Calculated properties

According to DFT (r2SCAN), the neutral Ca vacancy (site 5 of 5) in calcium manganese phosphide Ca₅MnP₄ [Cm] (30 atoms per supercell, pure elements as reference) (remark: not the ground state) has a formation energy of 3.56 eV. According to DFT (r2SCAN), vanadium(V) oxide (V₂O₅) [Fdd2] has a mean Bader charge (V) of 2.28 e and a mean Bader charge (O) of -0.91 e. At the a dielectric-dependent hybrid+SOC level, the SrSn0.75Zr0.25O3/LaSc0.75Ga0.25O3 heterojunction, coherently strained to (001)-oriented LaSc0.75Ga0.25O3 (remark: this method failed a lab check: barrier for electrons) shows an electron barrier from the first layer into the second of 1.495 eV. At the r2SCAN+rVV10 level, Ag₃Bi₂GeTe₆ [C2/m] shows a states at the Fermi level per eV per atom of its element (Ag 4d) of 0.090, a states at the Fermi level per eV per atom of its element (Bi 6s) of 0.063, a states at the Fermi level per eV per atom of its element (Bi 6p) of 0.060, a states at the Fermi level per eV per atom of its element (Ge 4s) of 0.22, a states at the Fermi level per eV per atom of its element (Ge 4p) of 0.053 and a states at the Fermi level per eV per atom of its element (Te 5s) of 0.007. According to DFT (r2SCAN), baddeleyite-type NbON [P21/c] (at 600 K) has a frequency below which heat is carried in 100 nm grains (50%) of 132 cm-1 and a frequency below which heat is carried in 100 nm grains (90%) of 445 cm-1. At the DFT (r2SCAN) level, CoTi3Te6 [R-3] shows a field gradient Vzz (Co) of 1.32 ×10²¹ V/m², a field gradient's asymmetry (Co) of 0.13, a quadrupole coupling size (Co) of 13.5 MHz, a highest NQR line (Co) of 2.88 MHz, a field gradient Vzz (Te) of 9.20 ×10²¹ V/m² and a field gradient's asymmetry (Te) of 0.43. According to DFT (PBEsol), InGaSSe2 [Cc] (-1% biaxial strain in the (010) plane) has an energy relative to the unstrained cell of 1.096 meV/atom and a mean in-plane stress, positive in tension of -0.704 GPa. According to DFT (r2SCAN), ordered TiGe₀.₅Si₀.₅ [P2₁/m] (temperature: 300 K) has a median free path (heat carriers) of 40 nm, a median speed (heat carriers) of 3.4 km/s and a median lifetime (heat carriers) of 11 ps.